Computed values

LaCu2Sn2 (space group P4/nmm), 119Sn Mössbauer spectrum by r2SCAN -> site-averaged isomer shift δ_IS (CaSnO3 or SnO2 reference) 1.82 mm/s
Ba2MgAu4Sn3 (space group P-4m2, no. 115), Mössbauer hyperfine parameters of 119Sn by r2SCAN -> site-averaged isomer shift δ_IS (CaSnO3 or SnO2 reference) 1.92 mm/s
La2Pd3AgSn4 (space group P-4m2), 119Sn Mössbauer spectrum by r2SCAN -> site-averaged isomer shift δ_IS (CaSnO3 or SnO2 reference) 1.76 mm/s
CuTiSn2S5 (space group Cmc21, no. 36), Mössbauer hyperfine parameters of 119Sn by r²SCAN+rVV10 -> site-averaged isomer shift δ_IS (CaSnO3 or SnO2 reference) 3.15 mm/s
La2Rh4GaSn3 (space group P-4m2), 119Sn Mössbauer spectrum by r2SCAN -> site-averaged isomer shift δ_IS (CaSnO3 or SnO2 reference) 1.67 mm/s
In8Sn3Bi2 (space group C2/m, no. 12), Mössbauer hyperfine parameters of 119Sn by r2SCAN -> site-averaged isomer shift δ_IS (CaSnO3 or SnO2 reference) 2.78 mm/s
Sr2AlSn3 (space group Cm, no. 8), Mössbauer hyperfine parameters of 119Sn by r2SCAN -> site-averaged isomer shift δ_IS (CaSnO3 or SnO2 reference) 2.20 mm/s